Computed values

At the DFT-r2SCAN level, Al1 Re1 Si4 W4 in #129 shows a net magnetic moment per formula unit of 0.00 μB.
At the DFT-r2SCAN level, GaGe3Si4 in Pmm2 shows a total spin moment per formula unit of 0.00 μB.
According to r2SCAN+rVV10, LaN4 in I41/amd has a net magnetic moment of 0.00 μB per formula unit.
At the DFT-r2SCAN level, BiMg2AlMo6O24 in Pc shows a net moment of 0.00 μB per formula unit.
According to DFT-HSE06, Al2 Be1 N4 Si1 in #82 has a total spin moment per formula unit of 0.00 μB.
At the PBEsol+SOC level, Hg1 Ni2 Pt8 Zn1 in #139 (remark: another spin order may be lower) shows a total spin moment of 2.30 μB/formula unit.
At the r2SCAN+rVV10 level, CsKTa2S6 in P3m1 shows a total magnetic moment per formula unit of 0.00 μB.
According to r2SCAN+rVV10, Cu2 Rb1 Te4 V1 in #40 has a total spin moment of 0.00 μB/formula unit.
According to DFT-r2SCAN, Sr2La2FeTi3SiN7 in P21/m has a net moment of 0.00 μB/formula unit.
According to TASK, Mn6 Zn7 in #166 (remark: not the ground state) has a total magnetic moment of 24.78 μB per formula unit.
At the r2SCAN+D3 level, matlockite-type bismuthyl chloride shows a total magnetic moment per formula unit of 0.00 μB.
At the DFT-r2SCAN level, Rb3Nb(O2)4 (rubidium tetraperoxoniobate) in #121 shows a net moment per formula unit of 0.00 μB.